Q: What does r2SCAN give for C4Nb3Sc (#12)?
A: The unit cell volume is 183.0 Å³, the number of atoms in the cell is 16 and the volume per atom is 11.44 Å³.

Q: What does r2SCAN+D3(BJ) give for zinc-blende MgSe (F-43m)?
A: The unit-cell volume (Z = 4) is 206.9 Å³ and the volume per atom is 25.86 Å³.

Q: What does r2SCAN+D3(BJ) give for AlPSi (#8)?
A: The cell volume is 243.5 Å³ and the number of formula units Z is 4.

Q: What does r2SCAN give for NbPt2 (#71)?
A: The volume of the unit cell is 95.02 Å³ and the number of formula units Z is 2.

Q: What does r2SCAN+rVV10 give for N4SiSnZn2 (#33)?
A: The volume of the conventional unit cell is 374.1 Å³ and the number of formula units Z is 4.

Task: estimate the r2SCAN result for Pd3Sr2 (#64).
Answer: cell volume V 468.4 Å³ and number of atoms in the cell 20

Task: estimate the PW91 result for HfO6Si2 (#5).
Answer: volume of the conventional unit cell 292.1 Å³ and number of formula units Z 2

Task: estimate the PET-MAD-S 1.6+D3(BJ) (machine-learned potential) result for PRuTa (#216).
Answer: cell volume V 197.5 Å³, number of formula units Z 4 and volume per atom 16.46 Å³

Task: estimate the r2SCAN+rVV10 result for AgTe2Y (#113).
Answer: unit cell volume 234.5 Å³, number of atoms in the cell 8 and volume per atom 29.31 Å³

Task: estimate the PBEsol result for Cr3Pt2Re3 (#38).
Answer: unit cell volume 216.8 Å³ and number of formula units Z 2

Q: What does PBEsol give for C2CuNiY2 (#139)?
A: The unit-cell volume is 181.9 Å³ and the number of atoms in the cell is 12.

Q: What does PBEsol give for Au2CaIn2Sr (#12)?
A: The unit-cell volume is 297.6 Å³ and the number of atoms in the cell is 12.